At the rVV10 level, V2MoSe4Te2 [P3m1] shows a unit cell volume of 210.9 Å³ and a number of formula units Z of 1.

According to r2SCAN+rVV10, CsCrP2OS6 [C2, #5] has a unit cell volume of 548.5 Å³ and a number of formula units Z of 2.

At the DFT (r2SCAN) level, AgCu2Sn5 [Cm, #8] shows a unit cell volume of 352.2 Å³ and a number of atoms in the cell of 16.

According to vdW-DF3-opt2, NbS2Cl2 [C2/m] has a unit cell volume of 426.4 Å³, a number of formula units Z of 4 and a volume per atom of 21.32 Å³.

According to PBE+U, AgCr3O2F6 [P21/c] has a unit cell volume (24 atoms) of 295.2 Å³.

According to MACE-MPA-0 (machine-learned potential), MnRuFeAl [F-43m, #216] (remark: not the ground state) has a unit cell volume of 205.9 Å³, a number of formula units Z of 4 and a volume per atom of 12.87 Å³.

According to DFT (r2SCAN), Nb7Fe6 mu phase has a unit cell volume (hexagonal axes) of 586.2 Å³, a number of formula units Z of 3 and a volume per atom of 15.03 Å³.

At the DFT (LDA) level, CuPt4 [I4/m, #87] shows a unit cell volume (Z = 2) of 141.7 Å³.

According to hybrid DFT (HSE06), InAl5P6 [C222, #21] has a unit cell volume of 510.6 Å³ and a number of atoms in the cell of 24.

At the DFT-PBE level, Ge2TeS [Pc, #7] shows a unit cell volume (8 atoms) of 202.0 Å³ and a volume per atom of 25.25 Å³.

At the SevenNet-l3i5 (machine-learned potential) level, MnCoPt3Ni3 [P4mm] shows a unit cell volume (Z = 1) of 106.6 Å³.

At the DFT-PBEsol level, Ba2Cu2In [Immm, #71] shows a unit cell volume (Z = 2) of 266.4 Å³.